DFT results

We ran r2SCAN+rVV10 on rhombohedral Bi5As3Te3 (R3m, No. 160) and found that its total magnetic moment is 0.00 μB/formula unit.
We ran PBE+U on CsNiBO3 (P212121) and found that its total magnetic moment is 0.00 μB/formula unit.
We ran vdW-DF3-opt2 on tetragonal strontium monohydride (SrH) (P4/nmm, No. 129) and found that its total magnetic moment is 0.00 μB/formula unit.
When monoclinic KMgNpTe3 (P2_1/m, No. 11) is calculated with r2SCAN+rVV10, the total magnetic moment is 0.00 μB/formula unit.